rhombohedral indium(III) fluoride (InF$_3$) (space group R-3c) was studied in r²SCAN, where its electron density-of-states effective mass equals 0.50 mₑ, its hole DOS mass equals 11.00 mₑ, its electron effective mass in the lightest direction equals 0.47 mₑ, its heaviest principal electron mass equals 0.53 mₑ, its absolute CBM offset between spin channels equals 0.00 eV and its minimum energy spacing between the highest and second-highest valence bands near the band edge equals 0.00 eV.
orthorhombic PbLu$_2$S$_4$ (space group Pnma) was studied in r2SCAN+rVV10, where its electron density-of-states effective mass equals 1.42 mₑ, its hole DOS mass equals 2.42 mₑ, its minimum CB to CB+1 separation ΔE$_{min}$ around the CBM equals 0.00 eV, its electron effective mass in the lightest direction equals 0.75 mₑ, its heaviest principal electron mass equals 1.74 mₑ and its absolute CBM offset between spin channels equals 0.00 eV.